Task: estimate the WC result for ZnCu3Sn3SiP8 [C2] (remark: doubtful: it includes the strain energy of another functional's geometry).
Answer: mixing energy relative to Zn₄Sn₃SiP₈ and Cu₄Sn₃SiP₈ in the C2 structure 10.92 meV atom⁻¹